## Dy2Ni12P7 [P-6]
r2SCAN results
plasma frequency: 1.89 eV
v_F,rms: 1.86 ×10⁵ m/s
resistivity–mean free path product (ρλ): 28.8 ×10⁻¹⁶ Ω m²
lowest free-carrier plasma energy: 1.19 eV
largest principal value of ω_p: 2.82 eV
resistivity × MFP along the best axis: 14.2 ×10⁻¹⁶ Ω m²

## monoclinic HfTi4Ir [C2/m]
r2SCAN results
plasma frequency: 3.11 eV
v_F,rms: 2.87 ×10⁵ m/s
resistivity–mean free path product (ρλ): 16.1 ×10⁻¹⁶ Ω m²
lowest free-carrier plasma energy: 2.65 eV
largest principal value of ω_p: 3.41 eV
resistivity × MFP along the best axis: 13.6 ×10⁻¹⁶ Ω m²